First-principles data

According to r2SCAN, Rb4K2Be2O5 (space group C2/m) has an E_above_hull of 7 meV atom⁻¹, a cohesive energy of the solid of 3.82 eV atom⁻¹ and a ρ of 3.58 g cm⁻³.
At the r2SCAN+rVV10 level, ScSb3Te6 (space group #166) shows an E_above_hull of 8 meV atom⁻¹, a cohesive energy of the solid of 3.21 eV atom⁻¹, a ρ of 6.03 g cm⁻³ and a heat of formation with spin-orbit effects included of -0.439 eV atom⁻¹.